Calculated properties

formula  space group  theory  result
V₄CN₃  P2/m  HSE  volume of the conventional unit cell (Z = 1) 66.82 Å³
Sr3CoO3I2  P-6m2  r²SCAN+U  volume of the conventional unit cell 430.7 Å³; number of atoms in the cell 18
potassium tin fluoride (K₆SnF₁₂)  R3̄  r²SCAN  cell volume V (hexagonal axes) 1091 Å³; number of atoms in the cell 57; volume per atom 19.14 Å³
LaYO₃ (lanthanum yttriate)  Ibca  r²SCAN  volume of the unit cell 1331 Å³; number of formula units Z 16
strontium zirconium lead oxide (Sr₂ZrPbO₆)  P4/mmm  SevenNet-0 (machine-learned potential)  volume of the unit cell 152.2 Å³; number of formula units Z 1; volume per atom 15.22 Å³
LuSbCl6  C2  HSE06+D3  cell volume (Z = 2) 489.7 Å³
rhombohedral perovskite lanthanum gallium oxide  -  r²SCAN  volume of the conventional unit cell (hexagonal axes, Z = 6) 354.9 Å³
magnesium iron indium nitride (Mg₃FeInN₄)  P6₃mc  r²SCAN  volume of the conventional unit cell (Z = 2) 232.7 Å³; volume per atom 12.93 Å³